Simulation summary

With DFT (r2SCAN), we obtain for Fe4CuNaO8 [R3m] a density of 4.77 g/cm³, an E_compound − E_competing phases of 104 meV atom⁻¹ and a cohesion energy of 4.74 eV atom⁻¹.

With r2SCAN+U+rVV10, we obtain for MnCu2Br6 [C2/m] a density of 5.04 g/cm³, an E_compound − E_competing phases of 79 meV atom⁻¹ and a total DOS at the Fermi energy of 0.10 per eV per atom.

Calculations on Tc2V3F15 [P1] with r2SCAN+U yield a density of 4.06 g/cm³.

With r2SCAN+rVV10, we obtain for MgSiAsP [Pmc21] a density of 2.98 g/cm³, an E_compound − E_competing phases of 33 meV atom⁻¹ and a cohesion energy of 3.74 eV atom⁻¹.

Calculations on CrSI [F-43m] with r2SCAN+rVV10 yield a density of 4.57 g/cm³, an E_compound − E_competing phases of 64 meV atom⁻¹ and a cohesion energy of 3.57 eV atom⁻¹.

With DFT (r2SCAN), we obtain for Al2Mg [Fd-3m] a density of 2.37 g/cm³, a cohesion energy of 2.98 eV atom⁻¹ and a total DOS at the Fermi energy of 0.317 per eV per atom.

With DFT (r2SCAN), we obtain for Pb3Ba5 [I4/mcm] a density of 5.99 g/cm³, an E_compound − E_competing phases of 20 meV atom⁻¹, a cohesion energy of 3.07 eV atom⁻¹ and a total DOS at the Fermi energy of 0.21 per eV per atom.

With DFT (r2SCAN), we obtain for Ga3Pt4 [P4/mmm] a density of 15.09 g/cm³, a cohesion energy of 5.03 eV atom⁻¹ and a total DOS at the Fermi energy of 0.21 per eV per atom.

Calculations on potassium ferrate(V) [I-42m] with r2SCAN+U yield a density of 2.46 g/cm³.

Experiment gives CaB2O4 (Pbcn) a density of 2.715 g/cm³ (single crystal, X-ray density, X-ray diffraction). Calculations on CaB2O4 [Pbcn] with r2SCAN+rVV10 yield a density of 2.76 g/cm³, an E_compound − E_competing phases of 26 meV atom⁻¹ and a cohesion energy of 6.69 eV atom⁻¹.

With DFT (r2SCAN), we obtain for InCa2S2Br3 [C2/m] a density of 3.32 g/cm³, an E_compound − E_competing phases of 40 meV atom⁻¹ and a cohesion energy of 3.87 eV atom⁻¹.

With DFT (r2SCAN), we obtain for VZrAs [I4/mmm] a density of 7.14 g/cm³, an E_compound − E_competing phases of -78 meV atom⁻¹, a cohesion energy of 5.39 eV atom⁻¹ and a total DOS at the Fermi energy of 0.52 per eV per atom.

Calculations on aluminum thiophosphate [P-42c] with rev-vdW-DF2 yield a density of 2.15 g/cm³ and an E_compound − E_competing phases of -4 meV atom⁻¹.

With DFT (r2SCAN), we obtain for ZrTaCN [R3m] a density of 10.45 g/cm³, an E_compound − E_competing phases of 224 meV atom⁻¹, a cohesion energy of 7.60 eV atom⁻¹ and a total DOS at the Fermi energy of 0.01 per eV per atom.

With DFT (r2SCAN), we obtain for TaHfLuO6 [Cm] a density of 10.02 g/cm³, an E_compound − E_competing phases of 96 meV atom⁻¹ and a cohesion energy of 7.47 eV atom⁻¹.

Calculations on RbHTeO3 [P1] with DFT (r2SCAN) yield a density of 3.97 g/cm³ and a cohesion energy of 3.64 eV atom⁻¹.

Calculations on TlCu2GaSe4 [I-4] with DFT (r2SCAN) yield a density of 6.28 g/cm³, an E_compound − E_competing phases of 22 meV atom⁻¹, a cohesion energy of 3.28 eV atom⁻¹ and a total DOS at the Fermi energy of 0.01 per eV per atom.

Calculations on HgCaOBr2 [P21/m] with DFT (r2SCAN) yield a density of 5.45 g/cm³, an E_compound − E_competing phases of 0 meV atom⁻¹ and a cohesion energy of 3.27 eV atom⁻¹.

With DFT (r2SCAN), we obtain for Co9P [R32] a density of 8.62 g/cm³, an E_compound − E_competing phases of 120 meV atom⁻¹, a cohesion energy of 4.61 eV atom⁻¹ and a total DOS at the Fermi energy of 0.87 per eV per atom.

With r2SCAN+U+rVV10, we obtain for CdMnI4 [C2/m] a density of 5.34 g/cm³ and an E_compound − E_competing phases of 3 meV atom⁻¹.

With DFT (r2SCAN), we obtain for LuAgLi2Cl6 [C2] a density of 3.72 g/cm³, an E_compound − E_competing phases of 16 meV atom⁻¹ and a cohesion energy of 3.78 eV atom⁻¹.

Calculations on ordered Cs1.5Rb1.5ScCl6 [Ia-3d] with r2SCAN+rVV10 yield a density of 2.63 g/cm³, an E_compound − E_competing phases of 108 meV atom⁻¹ and a cohesion energy of 3.82 eV atom⁻¹.

Calculations on AuCuCs2Se6 [C2] with r2SCAN+rVV10 yield a density of 5.57 g/cm³, an E_compound − E_competing phases of 40 meV atom⁻¹ and a cohesion energy of 3.13 eV atom⁻¹.

Calculations on strontium hydroxide [P-3m1] with optB86b-vdW yield a density of 3.19 g/cm³ and an E_compound − E_competing phases of 15 meV atom⁻¹.